Q: What does r2SCAN+U+rVV10 shifted to the HSE06 gap give for MnF4 (C2/c)?
A: The principal refractive index at 589 nm (axis inclined 3° to c) is 1.74, the nb(589 nm) is 1.82 and the n(589 nm) nearly ⊥ bc is 1.84.